Calculated properties

## TbCsBr4(010) slab (P-1), against: Si
band alignment (HSE06, as a correction to r2SCAN+rVV10) results
remark: about 0.7 eV more on a face of like energy; 4f levels left out
HSE06 hole barrier Φ_h from Si at the lowest-energy surface: 1.83 eV